fluorite-type BaCl2
functional: PET-OMAD-S (machine-learned potential)
coefficient of linear expansion at 300 K averaged over the three principal axes: 30.51 10⁻⁶/K
Grüneisen γ(300 K): 2.313
C_P(T = 300 K): 77.31 J/(mol K)
entropy at 298.15 K: 127.71 J/(mol K)
measured: BaCl2 (Pnma): heat capacity = 75.1 J/(mol K) (298.15 K), standard entropy = 30 cal/(mol K) (298 K)

Al2OsRu (P4/mmm, no. 123)
functional: PBEsol
coefficient of linear expansion at 300 K averaged over the three principal axes: 7.585 10⁻⁶/K
Grüneisen γ(300 K): 1.918
C_P(T = 300 K): 91.76 J/(mol K)
entropy at 298.15 K: 106.32 J/(mol K)